Computed values

## MoTiGe2Si2 (F222)
DFT-PBEsol results
mean atomic volume: 14 Å³ per atom

## manganese(II) oxide (Pmn2_1)
DFT (r2SCAN) results
maximum atomic magnetic moment μ_max: 3.86 μ_B
magnetization: 0.00 T
magnetic energy difference ΔE = E_other − E_FM (lowest-energy other order): -239 meV per magnetic atom
experimental value: MnO (Fm-3m): ordered moment = 5 μB (for Mn, neutron diffraction)

## CaLiNaI4 (P2/m)
DFT-PBE results
heat of formation: -1.4 eV atom⁻¹

## α-PbO2-type magnesium hydride
hybrid DFT (HSE06) results
theoretical E_gap: 4.7 eV